Computed values

compound & space group & case & functional & theoretical surface bandgap E$_g$ [eV] \\
\hline
yttrium manganese aluminum sulfide (Y3MnAlS7) & P63, No. 173 & (10-10) surface plane, terminated by a half layer of Mn over S & r2SCAN & 1.82 \\
monoclinic copper metagermanate (100) & P2$_1$/c & terminated by a half layer of O over a half layer of Ge, a half layer of O and O & r2SCAN & 0.85 \\
betaII-lithium iron orthosilicate (010) & - & terminated by 2 Li over 2 O & r2SCAN+U & 3.08 \\
tetragonal hafnium titanate (100) & I4$_1$md & terminated by O over HfTiO$_2$ & r2SCAN & 2.67 \\